Compound & Space group & Functional & Result \\
\hline
N1 Nb1 & No. 189 & PET-OMAD-S (machine-learned potential) & cell volume (Z = 3) 67.81 Å³; volume per atom 11.30 Å³ \\
CsSrAsO3 & P21/c & r²SCAN & volume of the conventional unit cell 516.2 Å³; number of formula units Z 4; volume per atom 21.51 Å³ \\
Be1 Hg1 S2 & No. 26 & PBEsol & unit cell volume (8 atoms) 151.4 Å³ \\
Zr6AlCrO2 & Amm2 & r²SCAN & unit cell volume 337.4 Å³; number of formula units Z 2 \\
Ta4Nb2N3 & Cm & r²SCAN & unit-cell volume (Z = 2) 240.8 Å³; volume per atom 13.38 Å³ \\
C2 In1 Ta1 & No. 186 & PBEsol & cell volume 122.1 Å³; number of atoms in the cell 8 \\
Se2 Sr1 & No. 139 & r²SCAN & unit-cell volume 185.3 Å³; number of atoms in the cell 6; volume per atom 30.89 Å³ \\
Co2 Cr1 Mo4 W5 & No. 12 & r²SCAN & cell volume (24 atoms) 357.7 Å³ \\
Sc3BN4 & P21/m & r²SCAN & volume of the conventional unit cell 183.7 Å³; number of atoms in the cell 16; volume per atom 11.48 Å³ \\
Cd1 Cl6 Rb1 Y1 & No. 149 & r²SCAN-L & conventional cell volume 285.5 Å³; number of atoms in the cell 9 \\
Ge1 Hg1 Rb2 Te4 & No. 121 & r²SCAN+rVV10 & cell volume (Z = 2) 557.1 Å³ \\
Bi2 Zn3 & No. 224 & PET-OMAD-S (machine-learned potential) & unit cell volume 268.9 Å³; number of formula units Z 2 \\
ordered W0.75Mo0.25S2 & No. 187 & r²SCAN+D4 & volume of the conventional unit cell 218.5 Å³; number of atoms in the cell 12 \\
Al1 Sc1 & No. 166 & PET-OMat-S (machine-learned potential) & unit cell volume (hexagonal axes, 6 atoms) 115.9 Å³ \\
Hf2 Si4 Ti1 Zr1 & No. 6 & r²SCAN & cell volume V 132.7 Å³; number of formula units Z 1; volume per atom 16.59 Å³ \\
ordered Ba0.5Ca0.5CO3 & No. 150 & HSE06 & conventional cell volume (30 atoms) 405.3 Å³ \\